Computed values

Formula  Space group  System  Theory  Remark  Surface EA [eV]
La2MgVO6  R-3  (11-20) surface, ending in O over O and O, from the bulk band edges  DFT-HSE06  -  3.27
(102) monoclinic lanthanum oxyorthosilicate surface  P2₁/c, #14  terminated by 2 O, with O beneath, from the bulk band edges  DFT-r2SCAN  -  1.30
Zn2Ge3O8  P4332  (210) surface, ending in O (out of 4 O) over O, half a plane of Zn, Ge2O3, 3 O (out of 4 O) and 2 Zn, from the bulk band edges  DFT-HSE06  -  4.41
(100) tetragonal TaAsO₅ surface  P4/n, #85  13.3 Å film  DFT-HSE06  -  4.62
(001) orthorhombic Rb₂AgNbS₄ surface  Fddd, #70  Rb-terminated, with 2 S beneath, from the bulk band edges  r²SCAN+rVV10  -  2.47
(0001) rhombohedral yttrium oxychloride surface  -  Cl-terminated, with Y beneath, from the bulk band edges  DFT-HSE06  -  3.07
LiErO2  I41/amd  (001) surface, ending in O over LiEr, from the bulk band edges  DFT-HSE06  4f levels left out  -0.76
(001) tetragonal BeZnSi₂As₄ surface  I4̄, #82  terminated by half a plane of ZnSi, with 2 As beneath, from the bulk band edges  DFT-HSE06  -  3.07